When orthorhombic ScHf2IrPt2SnBiSb [Imm2] is calculated with DFT (r2SCAN), the magnetic moment is 0.0 Bohr magnetons per atom.

When hexagonal PrNi5 [P6/mmm] is calculated with rev-vdW-DF2 (remark: 4f moments left out), the magnetic moment is 0.2 Bohr magnetons per atom.